Calculated properties

The (30-1) surface of Mg2FeTi3N6 (space group C2/m) (slab: large) was studied in RPBE, where its adsorption energy of H by RPBE equals -0.48 eV, its adsorption energy of OH by RPBE equals 0.07 eV and its adsorption energy of H less that of OH by RPBE equals -0.54 eV.